monoclinic HfSi<sub>2</sub>N<sub>4</sub> (space group #6) by GFN1-xTB (tight binding) → volume of the conventional unit cell 176.3 Å³, number of atoms in the cell 14, volume per atom 12.59 Å³
half-Heusler LiGaSi by r2SCAN meta-GGA → conventional cell volume 201.8 Å³, number of atoms in the cell 12
tetragonal BaAs<sub>2</sub>Nb<sub>2</sub>O<sub>9</sub> (space group #139) by rev-vdW-DF2 → volume of the unit cell 354.3 Å³, number of formula units Z 2
orthorhombic SnGeSe<sub>2</sub> (space group #47) by DFT (PBEsol) → volume of the conventional unit cell (4 atoms) 95.76 Å³
Tl2Ag2HfTe4 (space group C2/m) by HSE06 hybrid DFT → volume of the conventional unit cell (Z = 2) 541.6 Å³
tetragonal NaBiPd2F8 (space group I422) by r2SCAN meta-GGA → conventional cell volume (24 atoms) 330.0 Å³
hexagonal In<sub>7</sub>P (space group #187) by TPSS → unit cell volume (Z = 1) 199.7 Å³
monoclinic Zr<sub>6</sub>CN<sub>3</sub> (space group #5) by DFT (PBEsol) → unit cell volume (20 atoms) 291.4 Å³
trigonal AlBiSiS (space group #156) by DFT-LDA → unit-cell volume 101.5 Å³, number of formula units Z 1, volume per atom 25.38 Å³
InHfSbS5 (space group Pnma) by r2SCAN+rVV10 → cell volume V 784.0 Å³, number of atoms in the cell 32
orthorhombic NiPtAl<sub>2</sub>O<sub>8</sub> (space group #47) by r2SCAN meta-GGA → unit cell volume 113.3 Å³, number of formula units Z 1, volume per atom 9.438 Å³
monoclinic SrLuAgSe<sub>3</sub> (space group #12) by r2SCAN meta-GGA → unit-cell volume (24 atoms) 613.9 Å³